Calculated properties

| formula | space group | case | method | remark | result |
|---|---|---|---|---|---|
| tetragonal CdZnTe2 | P-4m2 | conduction-band electrons | HSE06+SOC | - | S (300 K, doping 1e+18 cm⁻³) -215 μV/K; S (300 K, doping 1e+19 cm⁻³) -72 μV/K |
| trigonal MnNi3Ga2 | P-3m1 | under biaxial strain of +0.75% in the (0001) plane | r²SCAN | - | lowest ω_opt(Γ) (< 0 if imaginary) 85.31 cm^-1 |
| a-Ti0.3333O0.6667 | - | nitrogen at an interstitial site (N(i)), site-averaged | HSE | this method missed its lab check; a learned potential made the glass | E_t − E_V, vertical transition +1 → 0 3.53 eV; vertical trap depth below the conduction band edge for q = +1 → 0 0.70 eV; E_t − E_V, vertical transition 0 → +1 1.02 eV; vertical trap depth below the conduction band edge for q = 0 → +1 3.22 eV; E_t − E_V, vertical transition 0 → -1 4.11 eV; vertical trap depth below the conduction band edge for q = 0 → -1 0.12 eV |
| La2CoGeO6 | R-3 | - | r²SCAN+U | - | E_hull 0.0 meV atom⁻¹; density ρ 7.03 g cm⁻³ |
| CaLa3Sn12 | P4/mmm | - | r²SCAN | - | Ca 3d projected DOS at the Fermi level (states/eV per Ca atom) 0.26; La 5d projected DOS at the Fermi level (states/eV per La atom) 0.46; La 4f projected DOS at the Fermi level (states/eV per La atom) 0.24; Sn 5s projected DOS at the Fermi level (states/eV per Sn atom) 0.084; Sn 5p projected DOS at the Fermi level (states/eV per Sn atom) 0.45 |
| rhombohedral CoCO3 | R-3c | neutral oxygen vacancy (VO), O-rich | r²SCAN+U | - | defect formation enthalpy ΔH_f 5.2 eV |
| tetragonal CoPt4Ni2Cu | P4mm | - | GGA-PBEsol | without LO-TO splitting | maximum zone-center phonon frequency (no LO-TO splitting) 257 cm^-1 |
| rhombohedral Al5PBi2Sb2 | R3m | +1.6% biaxial strain in (0001), no Poisson relaxation | GGA-PBEsol | - | lowest ω_opt(Γ) (< 0 if imaginary) 28.47 cm^-1 |
| MgHg2Be3S6 | Cm | - | GGA-PBEsol | - | average high-frequency dielectric constant 6.400; zero-frequency electronic refractive index (directional average) 2.530 |
| monoclinic K2Bi2PaS6 | C2/m | - | r²SCAN+rVV10 | - | E_hull 36 meV atom⁻¹; energy of cohesion 4.14 eV per atom; density ρ 4.78 g cm⁻³; spin-orbit-corrected formation energy per atom -1.138 eV per atom |
| orthorhombic WMoSe4 | Cmm2 | molybdenum interstitial (Mo(i)) | HSE | - | charge-state transition level (+1/0) referenced to the VBM 1.22 eV; charge-state transition level (+1/0) under the CBM 0.28 eV; charge-state transition level (0/−1) referenced to the VBM 1.36 eV |
| orthorhombic Mg2Ni2Al | Immm | shear strain of +2.25% between the [001] and [100] directions | BEEF-vdW | - | electronic density of states near the Fermi level (within about 0.2 eV) 0.456 states/eV per atom; energy difference ΔE with respect to the unstrained lattice 0.992 meV atom⁻¹; σ_shear 0.917 GPa |
| cubic Cs2LiEuI6 | Fm-3m | - | r²SCAN+rVV10 | - | formation energy -1.6 eV per atom |
| triclinic C32H30Ag2N4O8 | P-1 | - | r²SCAN+rVV10 | - | elastic modulus c11 30.5 GPa; elastic modulus c12 8.7 GPa; elastic modulus c13 19.4 GPa; elastic modulus c22 28.3 GPa; elastic modulus c23 13.3 GPa; elastic modulus c33 162 GPa |
| wurtzite-kesterite Ag2ZnSnS4 | - | - | GGA-PBEsol | - | theoretical minimum direct band gap 0.498 eV |
| rhombohedral LaAlO3 | - | strontium-nitrogen pair (SrLa–NO) | HSE | the host may rearrange around N_O–Sr_La(+1) | total magnetization for charge state q = +1 1 μB |